DFT results

[PBEsol] perovskite lanthanum yttriate(001), 5.8 Å thick layer: computed E_g = 3.10 eV
[r²SCAN] ZrZn2Ga [P4/mmm, no. 123]: computed E_g = 0.00 eV
[r²SCAN] Rh2ZnAl8 [C2/m, no. 12]: average net Bader charge per Zn atom = -1.18 e
[r2SCAN+rVV10] CrSiSe3 [R-3, no. 148]: volumetric mass density = 4.78 g/cm³, E_hull (compound itself excluded from the hull) = -26 meV/atom, E_coh = 4.00 eV/atom
[r²SCAN] Ba6NiAgAu2 [R3, no. 146]: g(E_F) = 0.65 per eV per atom
[r2SCAN+U] MnIn2O4 [Fd-3m, no. 227]: ΔE_hull = 0.0 meV/atom, volumetric mass density = 6.25 g/cm³
[r²SCAN] AgTeO4 [P21/c]: magnitude of m_s(Ag) with SOC = 0.37 Bohr magnetons
[r²SCAN] Sc5HfNi6 [Immm]: Sc 3d partial density of states at the Fermi level per eV per Sc atom = 0.60, Hf 5d partial density of states at the Fermi level per eV per Hf atom = 0.67, Ni 3d partial density of states at the Fermi level per eV per Ni atom = 0.50
[r²SCAN] HfZrPt6 [P63/mmc, no. 194]: imaginary part of the interband dielectric function at 0.5 eV = 12, imaginary part of the interband dielectric function at 0.75 eV = 18, imaginary part of the interband dielectric function at 1 eV = 21, imaginary part of the interband dielectric function at 1.25 eV = 27, imaginary part of the interband dielectric function at 1.5 eV = 31, imaginary part of the interband dielectric function at 2 eV = 30
[r²SCAN] Sr2Mg3Pd2 [C2/m, no. 12]: bare intraband plasma frequency ħω_p = 4.24 eV, minimum Drude plasma frequency over polarization directions = 3.87 eV, lowest plasmon energy ħω_pl = 7.22 eV, quasi-static Q_LSPR (−ε_1/ε_2) at 633 nm = 1.4, solar absorptance of an opaque sample = 30 %, VLT (10 nm film) = 48 %
[r²SCAN] CaNiSiN [P4/nmm, no. 129]: line resistivity at 8 nm linewidth and 300 K (square cross-section, r2SCAN with any spin-orbit coupling correction) = 34.0 μΩ cm, Drude relaxation time at 300 K (r2SCAN, with any spin-orbit correction) = 14.8 fs, ρ_ph(77 K) from Ziman's formula (r2SCAN, with any SOC correction) = 2.32 μΩ cm, plasma frequency ω_p (r²SCAN, with any spin-orbit correction) = 3.48 eV, d ln ρ_e-ph/dT at T = 300 K (r2SCAN, SOC-corrected where applicable) = 0.420 % per K, maximum-to-minimum directional resistivity ratio from r2SCAN with any spin-orbit coupling correction = 2.23
[PBEsol+DMFT] Zr2VFe3 [R-3m, no. 166], substitutional scandium impurity at the zirconium site (Sc_Zr), 1 out of 8: largest long-lived d-shell local moment in the paramagnetic state = 0.787 Bohr magnetons, maximum equal-time d-shell moment = 1.984 Bohr magnetons
[r2SCAN+rVV10 with HSE06 band edges] Sr2GeSe4 [Ama2], Li on Sr's site, site 4b at 0.25 0.19 0.45 (remark: further charges may be stable): acceptor ionization energy (0/1-) = 0.63 eV, acceptor level (0/1-) below E_c = 2.07 eV
[r2SCAN+DMFT at 600 K with a fixed double counting] Pd6Tl2H [P4/mmm, no. 123]: spectral weight on magnetic ions normalised to the total at the poorer edge of the DMFT energy gap, assigned 0 if there is no gap or a broad band sets it = 0.00 %
[r²SCAN] MoNiB [Pnma]: cell volume per atom = 10.2 A^3/atom
[r²SCAN] Ni6Sn2B [Fm-3m, no. 225]: principal EFG component V_zz at the Ni site = -1.23 ×10²¹ V/m², asymmetry parameter η of the Ni EFG tensor = 0.00, absolute value of eQV_zz/h at the nickel nucleus = 4.83 MHz, highest ν_NQR(Ni) = 2.41 MHz, principal EFG component V_zz at the Sn site = 0.00 ×10²¹ V/m², principal EFG component V_zz at the B site = 0.00 ×10²¹ V/m²
[HSE06 + spin-orbit coupling] In0.0625Ga0.9375N/In0.1875Al0.8125N heterojunction (substrate: ZnO(0001)): CBO (second layer relative to the first layer) = 0.545 eV, computed band gap E_g of the first layer = 2.900 eV, computed band gap E_g of the second layer = 3.665 eV
[r2SCAN+rVV10] Sr2NiSb2 [C2/m, no. 12]: Sr 4d partial density of states at the Fermi level per eV per Sr atom = 0.22, Ni 3d partial density of states at the Fermi level per eV per Ni atom = 1.00, Sb 5s partial density of states at the Fermi level per eV per Sb atom = 0.012, Sb 5p partial density of states at the Fermi level per eV per Sb atom = 0.44
[r2SCAN+rVV10] In3Te [I4/mmm, no. 139]: maximum ρλ over the transport axes = 33.8 ×10⁻¹⁶ Ω m²
[r²SCAN] WTeO6 [P6/mmm, no. 191], (11-20) biaxial strain, ε = +2.4%: direction-averaged in-plane stress σ_ip (positive for tension) = 10.34 GPa
[r²SCAN] Zr2Pt9Zn [P4/mmm, no. 123]: closest Pt–Pt contact distance = 2.77 Å, distance between the nearest platinum and zinc atoms = 2.77 Å, distance between the nearest zirconium and platinum atoms = 2.79 Å
[PBEsol] LiMg2GaS4 [I-42m, no. 121]: lowest zone-center optical phonon frequency (negative if imaginary) = 114.4 cm^-1, average high-frequency dielectric constant = 4.506, direction-averaged n(0) = 2.123, Δn (n_e − n_o) = 0.035
[r2SCAN + spin-orbit coupling] Cu3TaSe2S2 [Cmm2, no. 35]: intrinsic thermopower at 900 K with a scattering rate proportional to the density of states = 388 uV/K
[r²SCAN] low-temperature argyrodite Cu8GeS6: strongest IR peak position = 417 cm^-1, integrated intensity of the strongest infrared absorption band = 291 km/mol, total IR intensity = 2394 km/mol, maximum polar LO phonon wavenumber = 460 cm^-1
[r2SCAN + spin-orbit coupling] PbFCl-type zirconium oxide sulfide, n-type carriers: highest power factor normalised by the relaxation time at 300 K = 3.1 ×10¹⁰ W/(m K² s), highest power factor normalised by the relaxation time at 600 K = 8.5 ×10¹⁰ W/(m K² s), highest power factor normalised by the relaxation time at 900 K = 15 ×10¹⁰ W/(m K² s)
[r²SCAN] Sc3FeAl3Sn2 [P-62m, no. 189]: maximum ρλ over the transport axes = 354 ×10⁻¹⁶ Ω m²
[r2SCAN with HSE06 band edges] Ga2Si2O7 [P21/c], P on Si's site: donor level (1+/0) above E_v = 5.11 eV, donor ionization energy (1+/0) = 0.72 eV
[r²SCAN] BaY4Zn5 [P4/mmm]: cell volume per atom = 24.4 A^3/atom
[HSE06+D3] RhTeI [R3m]: ion-clamped dielectric constant = 12.00, lowest zone-center optical phonon frequency = 119 cm^-1, max. Gamma-point phonon frequency (incl. LO/TO splitting) = 235 cm^-1
[r²SCAN] RbLiBi2Mo4O16 [C2/c]: energy separation between the two highest valence bands = 0.00 eV
[r2SCAN+rVV10] AgAlTe2 (silver aluminium telluride) [I-42d, no. 122], self-trapped hole (STH) (remark: no self-trapped carrier was found): polaron stabilization energy = 0.00 eV
[r²SCAN] Y5Ni2As [I4/mcm, no. 140]: cell volume per atom = 23.0 A^3/atom